r2SCAN run on KSbB2O6 [No. 9] finished: elastic stiffness constant C44 = 62.0 GPa, elastic stiffness constant C55 = 87.1 GPa, elastic stiffness constant C66 = 38.5 GPa, elastic stiffness constant C15 = 27.1 GPa, elastic stiffness constant C25 = 23.9 GPa, elastic stiffness constant C35 = 1.6 GPa